DFT results

r2SCAN gives CrNi$_{5}$ in P$\bar{6}$2m, #189 an average volume per atom of 10.9 Å^3/atom.
r2SCAN+U gives Ni$_{3}$O$_{14}$Y$_{4}$Zr in R$\bar{3}$m, #166 an average volume per atom of 11.3 Å^3/atom.